{"formula": "CoSi deposited on AlGaAs₂(110)", "xc": "r2SCAN with HSE06 band edges", "remark": "this method failed a lab check: a barrier's change between two contacts on one III–V crystal; this method failed a lab check: a barrier's change between two nitrides or other such compounds on Si or Ge", "Φ_Bn [eV]": 1.00, "Φ_Bp [eV]": 0.74}